DFT results

compound; space group; theory; result
CuIn3Si2; Cmcm; r2SCAN meta-GGA; "conventional cell volume 3129 Å³; number of formula units Z 24"
Co2SbAsSe2; P21; DFT (PBEsol); "conventional cell volume 196.1 Å³; number of atoms in the cell 12"
BaSr7MnTi7O24; R3m; r2SCAN+U; conventional cell volume (hexagonal axes, Z = 3) 1433 Å³
bismuthyl fluoride; P6_3mc; r2SCAN+D3(BJ)-ATM; "conventional cell volume 83.27 Å³; number of formula units Z 2; volume per atom 13.88 Å³"
Pt7IrO15F; P3_1; B3LYP; conventional cell volume (72 atoms) 737.3 Å³
RbN3; R-3m; WC; conventional cell volume (hexagonal axes, Z = 3) 284.5 Å³
Ti-Mn-Cu compound Ti4Mn3Cu; P4/mmm; r2SCAN meta-GGA; "conventional cell volume (Z = 1) 110.3 Å³; volume per atom 13.79 Å³"
SrPdBi3; Pmn21; r2SCAN+rVV10; conventional cell volume (10 atoms) 296.1 Å³
Mg4Zn3In; P4/mmm; r2SCAN meta-GGA; "conventional cell volume 150.2 Å³; number of atoms in the cell 8; volume per atom 18.77 Å³"
FeSeO; P2_1/c; HSE06 hybrid DFT; conventional cell volume (Z = 4) 145.2 Å³
Cu2MnGeSe4; I-42m; PET-OMat-S (machine-learned potential); "conventional cell volume 364.9 Å³; number of atoms in the cell 16; volume per atom 22.81 Å³"
silver gold bromide AgAuBr2; P-42m; r2SCAN+rVV10; "conventional cell volume 215.7 Å³; number of formula units Z 2; volume per atom 26.96 Å³"
CaFeS2O8; C2/m; r2SCAN meta-GGA; "conventional cell volume 301.7 Å³; number of atoms in the cell 24; volume per atom 12.57 Å³"
full-Heusler ScPd2Sn; -; DFT (PBEsol); "conventional cell volume (Z = 4) 273.7 Å³; volume per atom 17.11 Å³"
iron aluminum germanide Fe9Al2Ge; P-3m1; r2SCAN meta-GGA; "conventional cell volume 145.3 Å³; number of atoms in the cell 12; volume per atom 12.11 Å³"
potassium lutetium bromide K3LuBr6; C2/m; TM; "conventional cell volume 708.1 Å³; number of formula units Z 2"
Ti-Ta-Tl compound Ti2TaTl; P4/mmm; r2SCAN meta-GGA; "conventional cell volume 74.20 Å³; number of formula units Z 1"
cobalt zinc silicide CoZn2Si; P4_2/mnm; r2SCAN meta-GGA; "conventional cell volume (Z = 4) 233.3 Å³; volume per atom 14.58 Å³"
potassium lithium thallium chloride K2LiTlCl6; Fm-3m; r2SCAN meta-GGA; conventional cell volume (40 atoms) 1065 Å³
Au-In compound Au5In6; C2/m; r2SCAN meta-GGA; conventional cell volume (Z = 2) 539.7 Å³
barium calcium palladium silicide BaCaPd2Si2; Pmm2; PET-MAD-S 1.6 (machine-learned potential); "conventional cell volume 142.5 Å³; number of formula units Z 1"
Ti-Rh-Ag-Sn compound TiRhAgSn; F-43m; BLYP; "conventional cell volume 289.7 Å³; number of formula units Z 4; volume per atom 18.10 Å³"
K3Mn2O2F7; C2/c; PBE+U; conventional cell volume (56 atoms) 874.2 Å³
barium hafnium sulfide Ba5Hf2S11; P-1; r2SCAN meta-GGA; conventional cell volume (Z = 2) 1020 Å³